compound & space group & case & functional & heat of formation [eV per atom] \\
\hline
orthorhombic PbSnBrCl$_3$ & Cmcm & - & r²SCAN+rVV10 & -1.1 \\
monoclinic YCoZn & C2/m & - & r²SCAN & -0.2 \\
La4Ni3Zn & Pmm2 & - & r²SCAN & -0.3 \\
Sc$_2$Te$_{1.875}$S$_{1.125}$ & Fddd & chemically disordered alloy & r²SCAN+rVV10 & -1.7 \\
orthorhombic Ag$_4$CoS$_3$ & Pca2$_1$ & - & r²SCAN+rVV10 & -0.2 \\
tetragonal Mn$_2$IrCo$_2$PtAl$_2$ & P$\bar{4}$m2 & - & HSE06 & -0.7 \\
tetragonal Hf$_2$MoAg & P4/mmm & - & r²SCAN & -0.1 \\
rhombohedral Hg$_4$InGa$_7$O$_{16}$ & R$\bar{3}$m & - & r²SCAN+rVV10 & -1.6 \\
Ba2Zn3 & Immm & - & MACE-MPA-0 (machine-learned potential) & -0.2 \\
KNaTaWO6 & R-3m & - & r²SCAN & -2.6 \\
MgGaNO & Pca21 & - & MACE-MPA-0 (machine-learned potential) & -1.6 \\
trigonal NaPbCrCl$_6$ & P$\bar{3}$1c & - & r²SCAN+U+rVV10 & -1.5 \\
tetragonal PdCu$_3$ & I4/mmm & - & r²SCAN & -0.1 \\
monoclinic Pb$_5$HfO$_8$ & P2/m & - & r²SCAN+rVV10 & -1.8 \\
tetragonal Pd$_5$InSb & P4/mmm & - & BEEF-vdW & -0.5 \\
tetragonal Y$_4$CSn$_2$ & I4/mmm & - & GGA-PBEsol & -0.8 \\